{"compound": "RhSi2", "space_group": "Fm-3m", "method": "PBEsol", "average linear thermal expansion coefficient at 300 K [×10⁻⁶ K⁻¹]": 7.347, "macroscopic Grüneisen parameter at 300 K": 1.573, "isobaric heat capacity at 300 K [J/(mol K)]": 67.62, "298.15 K entropy [J/(mol K)]": 77.88}
{"compound": "Mg16GaAl12", "space_group": "I-43m", "method": "r2SCAN", "formation energy relative to the convex hull [meV/atom]": 31, "cohesion energy [eV per atom]": 2.53, "electronic DOS g(EF) [per eV per atom]": 0.33, "bare electronic specific heat coefficient γ [mJ/(mol K²)]": 22.6, "density [g/cc]": 2.27}